First-principles data

| Crystal | Space group | Case | Functional | Result |
|---|---|---|---|---|
| Mg14CoVO16 | P4/mmm | temperature: 600 K | r2SCAN+U | frequency ω at which the normalized cumulative κL of 100 nm grains reaches 50% 161 cm^-1; frequency ω at which the normalized cumulative κL of 100 nm grains reaches 90% 382 cm^-1 |
| beta-calcium pentafluoroaluminate | - | (011) surface, terminated by F over 2 F and Al | r²SCAN | computed energy gap at the surface 7.16 eV |
| Ba5Au2O2 | C2/m | - | HSE | computed energy gap including spin-orbit interaction 0.00 eV |
| LaMoO4 | I41/a | - | r2SCAN+U and HSE06 | highest polar LO phonon frequency 830 cm^-1 |
| BiAsO4 | P21/c | - | r²SCAN | first-neighbor distance r(As–O) 1.67 Å; first-neighbor distance r(Bi–O) 2.32 Å |
| AgSbSe | Pnma | - | r2SCAN+rVV10 | average volume per atom 28.9 Å^3/atom |
| Sr10Cu5WMo4O30 | C2/m | - | r²SCAN | b-axis hole mass mh,b 0.69 m0; a-axis hole effective mass 7.1 m0; hole effective mass perpendicular to the ab plane 8.4 m0 |
| Y2Ni3P4 | P-4m2 | - | HSE | computed bandgap energy 0.00 eV |